Simulation summary

With DFT (r2SCAN), we obtain for MgPt7In2P2 (I4/mmm, tetragonal) an absorptive part of the interband relative permittivity at 3 eV of 11 and an absorptive part of the interband relative permittivity at 5 eV of 5.0.

With DFT (r2SCAN), we obtain for CaNi5Si2 (Immm, orthorhombic) an absorptive part of the interband relative permittivity at 3 eV of 8.9 and an absorptive part of the interband relative permittivity at 5 eV of 5.6.

With DFT (r2SCAN), we obtain for YAu7Al5 (Imm2, orthorhombic) an absorptive part of the interband relative permittivity at 3 eV of 12 and an absorptive part of the interband relative permittivity at 5 eV of 5.9.

Calculations on In3SnBi2 (C2/c) with r²SCAN+rVV10 yield an absorptive part of the interband relative permittivity at 0.5 eV of 157, an absorptive part of the interband relative permittivity at 0.75 eV of 100, an absorptive part of the interband relative permittivity at 1 eV of 73, an absorptive part of the interband relative permittivity at 1.25 eV of 59, an absorptive part of the interband relative permittivity at 1.5 eV of 49 and an absorptive part of the interband relative permittivity at 2 eV of 32.

Calculations on Zr3NbN3 (Cmcm, orthorhombic) with DFT (r2SCAN) yield an absorptive part of the interband relative permittivity at 3 eV of 12 and an absorptive part of the interband relative permittivity at 5 eV of 5.7.

With DFT (r2SCAN), we obtain for Ca2Pd4InSn3 (P-4m2, tetragonal) an absorptive part of the interband relative permittivity at 0.5 eV of 88, an absorptive part of the interband relative permittivity at 0.75 eV of 45, an absorptive part of the interband relative permittivity at 1 eV of 26, an absorptive part of the interband relative permittivity at 1.25 eV of 20, an absorptive part of the interband relative permittivity at 1.5 eV of 16 and an absorptive part of the interband relative permittivity at 2 eV of 11.

Calculations on BaPd2Ga3 (Cmcm) with DFT (r2SCAN) yield an absorptive part of the interband relative permittivity at 0.5 eV of 68, an absorptive part of the interband relative permittivity at 0.75 eV of 44, an absorptive part of the interband relative permittivity at 1 eV of 24, an absorptive part of the interband relative permittivity at 1.25 eV of 21, an absorptive part of the interband relative permittivity at 1.5 eV of 24 and an absorptive part of the interband relative permittivity at 2 eV of 19.

With DFT (r2SCAN), we obtain for ScZrAg6 (Pmm2, orthorhombic) an absorptive part of the interband relative permittivity at 3 eV of 8.4 and an absorptive part of the interband relative permittivity at 5 eV of 6.8.

Calculations on SrNiPt (P6_3/mmc, hexagonal) with DFT (r2SCAN) yield an absorptive part of the interband relative permittivity at 3 eV of 12 and an absorptive part of the interband relative permittivity at 5 eV of 5.4.

Calculations on GdCoC2 (Amm2, orthorhombic) with DFT (r2SCAN) yield an absorptive part of the interband relative permittivity at 3 eV of 12 and an absorptive part of the interband relative permittivity at 5 eV of 6.9.

Calculations on ScTi5Ir6 (Immm) with DFT (r2SCAN) yield an absorptive part of the interband relative permittivity at 3 eV of 23 and an absorptive part of the interband relative permittivity at 5 eV of 14.

With DFT (r2SCAN), we obtain for Sc6Ag5Sn (Immm, orthorhombic) an absorptive part of the interband relative permittivity at 3 eV of 9.2 and an absorptive part of the interband relative permittivity at 5 eV of 7.8.

Calculations on CaZr2Rh3 (P4/mmm, tetragonal) with DFT (r2SCAN) yield an absorptive part of the interband relative permittivity at 0.5 eV of 67, an absorptive part of the interband relative permittivity at 0.75 eV of 45, an absorptive part of the interband relative permittivity at 1 eV of 34, an absorptive part of the interband relative permittivity at 1.25 eV of 23, an absorptive part of the interband relative permittivity at 1.5 eV of 16 and an absorptive part of the interband relative permittivity at 2 eV of 10.

With DFT (r2SCAN), we obtain for Sc3Co (Pnma, orthorhombic) an absorptive part of the interband relative permittivity at 3 eV of 14 and an absorptive part of the interband relative permittivity at 5 eV of 5.3.

With DFT (r2SCAN), we obtain for Cr2Mn3Ga (P4/mmm) an absorptive part of the interband relative permittivity at 0.5 eV of 56, an absorptive part of the interband relative permittivity at 0.75 eV of 39, an absorptive part of the interband relative permittivity at 1 eV of 23, an absorptive part of the interband relative permittivity at 1.25 eV of 21, an absorptive part of the interband relative permittivity at 1.5 eV of 20 and an absorptive part of the interband relative permittivity at 2 eV of 14.

Calculations on YCr2Si2 (I4/mmm, tetragonal) with DFT (r2SCAN) yield an absorptive part of the interband relative permittivity at 0.5 eV of 8.8, an absorptive part of the interband relative permittivity at 0.75 eV of 27, an absorptive part of the interband relative permittivity at 1 eV of 24, an absorptive part of the interband relative permittivity at 1.25 eV of 16, an absorptive part of the interband relative permittivity at 1.5 eV of 12 and an absorptive part of the interband relative permittivity at 2 eV of 28.

With DFT (r2SCAN), we obtain for Sc4HfZn5 (P4/mmm) an absorptive part of the interband relative permittivity at 0.5 eV of 16, an absorptive part of the interband relative permittivity at 0.75 eV of 5.7, an absorptive part of the interband relative permittivity at 1 eV of 11, an absorptive part of the interband relative permittivity at 1.25 eV of 19, an absorptive part of the interband relative permittivity at 1.5 eV of 23 and an absorptive part of the interband relative permittivity at 2 eV of 19.

Calculations on SrMgAu (P4/nmm) with DFT (r2SCAN) yield an absorptive part of the interband relative permittivity at 3 eV of 3.9 and an absorptive part of the interband relative permittivity at 5 eV of 4.0.

With DFT (r2SCAN), we obtain for YScIr2Ga4 (Amm2) an absorptive part of the interband relative permittivity at 3 eV of 13 and an absorptive part of the interband relative permittivity at 5 eV of 9.0.

With DFT (r2SCAN), we obtain for Zr6RhZn5 (Immm, orthorhombic) an absorptive part of the interband relative permittivity at 3 eV of 13 and an absorptive part of the interband relative permittivity at 5 eV of 8.4.

With DFT (r2SCAN), we obtain for inverse perovskite Sc3AlC an absorptive part of the interband relative permittivity at 3 eV of 13 and an absorptive part of the interband relative permittivity at 5 eV of 8.3.

Calculations on Rh6In2N (Fm-3m, cubic) with DFT (r2SCAN) yield an absorptive part of the interband relative permittivity at 0.5 eV of 35, an absorptive part of the interband relative permittivity at 0.75 eV of 38, an absorptive part of the interband relative permittivity at 1 eV of 40, an absorptive part of the interband relative permittivity at 1.25 eV of 55, an absorptive part of the interband relative permittivity at 1.5 eV of 48 and an absorptive part of the interband relative permittivity at 2 eV of 21.

Calculations on TiCoIrPt (Pmmm) with DFT (r2SCAN) yield an absorptive part of the interband relative permittivity at 0.5 eV of 40, an absorptive part of the interband relative permittivity at 0.75 eV of 33, an absorptive part of the interband relative permittivity at 1 eV of 39, an absorptive part of the interband relative permittivity at 1.25 eV of 32, an absorptive part of the interband relative permittivity at 1.5 eV of 28 and an absorptive part of the interband relative permittivity at 2 eV of 37.

Calculations on RuCuZnGa (F-43m, cubic) with DFT (r2SCAN) yield an absorptive part of the interband relative permittivity at 3 eV of 8.7 and an absorptive part of the interband relative permittivity at 5 eV of 7.4.

With DFT (r2SCAN), we obtain for CaY2Cu2Al7 (R-3m, rhombohedral) an absorptive part of the interband relative permittivity at 3 eV of 15 and an absorptive part of the interband relative permittivity at 5 eV of 6.2.

With DFT (r2SCAN), we obtain for CeNi2Al3 (P6/mmm, hexagonal) an absorptive part of the interband relative permittivity at 3 eV of 16 and an absorptive part of the interband relative permittivity at 5 eV of 10.

Calculations on Hf2ZrPd (P4/mmm, tetragonal) with DFT (r2SCAN) yield an absorptive part of the interband relative permittivity at 3 eV of 12 and an absorptive part of the interband relative permittivity at 5 eV of 12.

Calculations on Ca2ScIr4Ge3 (P-4m2, tetragonal) with DFT (r2SCAN) yield an absorptive part of the interband relative permittivity at 3 eV of 13 and an absorptive part of the interband relative permittivity at 5 eV of 7.5.

Calculations on V3Ga2N (P4_132, cubic) with DFT (r2SCAN) yield an absorptive part of the interband relative permittivity at 3 eV of 14 and an absorptive part of the interband relative permittivity at 5 eV of 12.

Calculations on Rh3CuIn4 (I4/mmm) with DFT (r2SCAN) yield an absorptive part of the interband relative permittivity at 3 eV of 11 and an absorptive part of the interband relative permittivity at 5 eV of 9.2.

Calculations on Pd8SiTe2 (C2/m, monoclinic) with DFT (r2SCAN) yield an absorptive part of the interband relative permittivity at 3 eV of 10 and an absorptive part of the interband relative permittivity at 5 eV of 6.7.

Calculations on Y2PSe (Pmmn) with DFT (r2SCAN) yield an absorptive part of the interband relative permittivity at 0.5 eV of 9.3, an absorptive part of the interband relative permittivity at 0.75 eV of 21, an absorptive part of the interband relative permittivity at 1 eV of 9.1, an absorptive part of the interband relative permittivity at 1.25 eV of 3.3, an absorptive part of the interband relative permittivity at 1.5 eV of 2.0 and an absorptive part of the interband relative permittivity at 2 eV of 1.3.